Simulation summary

## C8H10BrN3O2 (space group Cc)
r2SCAN+rVV10 results
single-crystal elastic constant C11: 41.2 GPa
single-crystal elastic constant C12: 18.0 GPa
single-crystal elastic constant C13: 10.1 GPa
single-crystal elastic constant C22: 66.6 GPa
single-crystal elastic constant C23: 8.8 GPa
single-crystal elastic constant C33: 21.0 GPa

## BrOPr (space group P4/nmm)
r²SCAN results
single-crystal elastic constant C11: 136 GPa
single-crystal elastic constant C12: 43.4 GPa
single-crystal elastic constant C13: 32.2 GPa
single-crystal elastic constant C33: 16.9 GPa
single-crystal elastic constant C44: 30.7 GPa
single-crystal elastic constant C66: 53.6 GPa

## Co2SnTi2 (space group R-3m)
r²SCAN results
single-crystal elastic constant C11: 247 GPa
single-crystal elastic constant C12: 70.2 GPa
single-crystal elastic constant C13: 76.3 GPa
single-crystal elastic constant C33: 296 GPa
single-crystal elastic constant C44: 61.6 GPa
single-crystal elastic constant C14: -22.4 GPa

## Ru4ZnSi3 (space group P4/mmm)
r²SCAN results
single-crystal elastic constant C11: 425 GPa
single-crystal elastic constant C12: 209 GPa
single-crystal elastic constant C13: 166 GPa
single-crystal elastic constant C33: 443 GPa
single-crystal elastic constant C44: 105 GPa
single-crystal elastic constant C66: 150 GPa

## orthorhombic PtSi (space group Pnma)
r²SCAN results
single-crystal elastic constant C44: 93.3 GPa
single-crystal elastic constant C55: 101 GPa
single-crystal elastic constant C66: 53.7 GPa

## Hf2Ti3N4 (space group P-3m1)
r²SCAN results
single-crystal elastic constant C11: 469 GPa
single-crystal elastic constant C12: 116 GPa
single-crystal elastic constant C13: 141 GPa
single-crystal elastic constant C33: 447 GPa
single-crystal elastic constant C14: 34.0 GPa

## Sr6CdSn(BO3)6 (space group R-3)
r²SCAN results
single-crystal elastic constant C11: 125 GPa
single-crystal elastic constant C12: 44.1 GPa
single-crystal elastic constant C13: 66.5 GPa
single-crystal elastic constant C33: 190 GPa
single-crystal elastic constant C44: 47.8 GPa
single-crystal elastic constant C14: -0.4 GPa

## AlHf4Zn (space group C2/m)
r²SCAN results
single-crystal elastic constant C46: 14.6 GPa

## FeGeO3 (space group C2/c)
r2SCAN+U results
single-crystal elastic constant C44: 45.4 GPa
single-crystal elastic constant C55: 44.7 GPa
single-crystal elastic constant C66: 31.9 GPa
single-crystal elastic constant C15: 31.4 GPa
single-crystal elastic constant C25: 10.9 GPa
single-crystal elastic constant C35: 5.3 GPa

## C16H18O2 (space group Fdd2)
r2SCAN+rVV10 results
single-crystal elastic constant C11: 18.2 GPa
single-crystal elastic constant C12: 7.3 GPa
single-crystal elastic constant C13: 11.1 GPa
single-crystal elastic constant C22: 13.5 GPa
single-crystal elastic constant C23: 7.4 GPa
single-crystal elastic constant C33: 20.0 GPa

## F4NaSc (space group P3_1)
r²SCAN results
single-crystal elastic constant C11: 114 GPa
single-crystal elastic constant C12: 45.4 GPa
single-crystal elastic constant C13: 41.3 GPa
single-crystal elastic constant C33: 107 GPa
single-crystal elastic constant C44: 34.5 GPa
single-crystal elastic constant C14: 2.0 GPa

## clinopyroxene CaCoO6Si2
r2SCAN+U results
single-crystal elastic constant C44: 70.6 GPa
single-crystal elastic constant C55: 50.7 GPa
single-crystal elastic constant C66: 66.3 GPa
single-crystal elastic constant C15: 21.6 GPa
single-crystal elastic constant C25: 14.3 GPa
single-crystal elastic constant C35: 25.7 GPa

## Y2(SeO3)3 (space group P-1)
r²SCAN results
single-crystal elastic constant C45: -0.6 GPa
single-crystal elastic constant C46: -1.4 GPa
single-crystal elastic constant C56: -2.6 GPa

## CuRh3 (space group C2/m)
r²SCAN results
single-crystal elastic constant C44: 140 GPa
single-crystal elastic constant C55: 108 GPa
single-crystal elastic constant C66: 104 GPa
single-crystal elastic constant C15: 9.1 GPa
single-crystal elastic constant C25: 24.4 GPa
single-crystal elastic constant C35: -44.2 GPa

## K4MnMo4O15 (space group P-3)
r2SCAN+U results
single-crystal elastic constant C11: 81.1 GPa
single-crystal elastic constant C12: 36.3 GPa
single-crystal elastic constant C13: 25.0 GPa
single-crystal elastic constant C33: 51.7 GPa
single-crystal elastic constant C44: 15.6 GPa
single-crystal elastic constant C14: -1.5 GPa

## Er5Si3 (space group P6_3/mcm)
r²SCAN results
single-crystal elastic constant C11: 183 GPa
single-crystal elastic constant C12: 44.0 GPa
single-crystal elastic constant C13: 36.5 GPa
single-crystal elastic constant C33: 134 GPa
single-crystal elastic constant C44: 56.1 GPa

## Al8Rh2Ru (space group Immm)
r²SCAN results
single-crystal elastic constant C11: 264 GPa
single-crystal elastic constant C12: 89.0 GPa
single-crystal elastic constant C13: 148 GPa
single-crystal elastic constant C22: 206 GPa
single-crystal elastic constant C23: 111 GPa
single-crystal elastic constant C33: 202 GPa

## B4NbTa2Zr (space group Pmm2)
r²SCAN results
single-crystal elastic constant C44: 221 GPa
single-crystal elastic constant C55: 197 GPa
single-crystal elastic constant C66: 248 GPa

## MgZn3(CO3)4 (space group R-3)
r²SCAN results
single-crystal elastic constant C15: 2.3 GPa

## Au6GaY (space group C2/m)
r²SCAN results
single-crystal elastic constant C44: 27.4 GPa
single-crystal elastic constant C55: 20.0 GPa
single-crystal elastic constant C66: 26.4 GPa
single-crystal elastic constant C15: -25.0 GPa
single-crystal elastic constant C25: 1.8 GPa
single-crystal elastic constant C35: 6.0 GPa

## Ba3F12In2 (space group P4/mbm)
r²SCAN results
single-crystal elastic constant C11: 105 GPa
single-crystal elastic constant C12: 38.0 GPa
single-crystal elastic constant C13: 47.3 GPa
single-crystal elastic constant C33: 119 GPa
single-crystal elastic constant C44: 24.6 GPa
single-crystal elastic constant C66: 23.6 GPa

## As2HfPd7 (space group I4/mmm)
r²SCAN results
single-crystal elastic constant C11: 210 GPa
single-crystal elastic constant C12: 134 GPa
single-crystal elastic constant C13: 147 GPa
single-crystal elastic constant C33: 187 GPa
single-crystal elastic constant C44: 65.5 GPa
single-crystal elastic constant C66: 43.1 GPa

## B4CaFe4 (space group P4_2/n)
r²SCAN results
single-crystal elastic constant C11: 286 GPa
single-crystal elastic constant C12: 102 GPa
single-crystal elastic constant C13: 46.6 GPa
single-crystal elastic constant C33: 469 GPa
single-crystal elastic constant C44: 120 GPa
single-crystal elastic constant C66: 126 GPa

## BFeHKO9P2 (space group P-1)
r2SCAN+U results
single-crystal elastic constant C44: 50.1 GPa
single-crystal elastic constant C55: 45.0 GPa
single-crystal elastic constant C66: 46.3 GPa
single-crystal elastic constant C14: -13.4 GPa
single-crystal elastic constant C15: 1.6 GPa
single-crystal elastic constant C16: -2.1 GPa

## CuPSe3 (space group C2/m)
r2SCAN+rVV10 results
single-crystal elastic constant C11: 67.4 GPa
single-crystal elastic constant C12: 23.7 GPa
single-crystal elastic constant C13: 3.8 GPa
single-crystal elastic constant C22: 127 GPa
single-crystal elastic constant C23: 10.9 GPa
single-crystal elastic constant C33: 31.2 GPa

## AlGaMgO4 (space group Imma)
r²SCAN results
single-crystal elastic constant C44: 155 GPa
single-crystal elastic constant C55: 145 GPa
single-crystal elastic constant C66: 76.4 GPa

## C2ScTa2 (space group C2/c)
r²SCAN results
single-crystal elastic constant C11: 335 GPa
single-crystal elastic constant C12: 124 GPa
single-crystal elastic constant C13: 154 GPa
single-crystal elastic constant C22: 356 GPa
single-crystal elastic constant C23: 99.9 GPa
single-crystal elastic constant C33: 389 GPa

## ordered BaGa1.5Al2.5 (space group Ibam)
r²SCAN results
single-crystal elastic constant C11: 111 GPa
single-crystal elastic constant C12: 34.2 GPa
single-crystal elastic constant C13: 31.5 GPa
single-crystal elastic constant C22: 109 GPa
single-crystal elastic constant C23: 25.8 GPa
single-crystal elastic constant C33: 108 GPa

## CoO6RhSr (space group P1)
r2SCAN+U results
single-crystal elastic constant C45: 0.0 GPa
single-crystal elastic constant C46: -17.1 GPa
single-crystal elastic constant C56: -0.1 GPa

## CoF6Rb2 (space group Fm-3m)
r2SCAN+U results
single-crystal elastic constant C11: 32.7 GPa
single-crystal elastic constant C12: 16.4 GPa
single-crystal elastic constant C44: 10.6 GPa

## Ag2MnS6Ti2 (space group P-31m)
r²SCAN results
single-crystal elastic constant C11: 114 GPa
single-crystal elastic constant C12: 47.8 GPa
single-crystal elastic constant C13: 35.4 GPa
single-crystal elastic constant C33: 93.0 GPa
single-crystal elastic constant C44: 7.0 GPa
single-crystal elastic constant C15: -1.0 GPa

## MgO9Sb2Sr3 (space group P-3m1)
r²SCAN results
single-crystal elastic constant C11: 275 GPa
single-crystal elastic constant C12: 79.8 GPa
single-crystal elastic constant C13: 77.7 GPa
single-crystal elastic constant C33: 284 GPa
single-crystal elastic constant C44: 91.5 GPa
single-crystal elastic constant C14: 4.6 GPa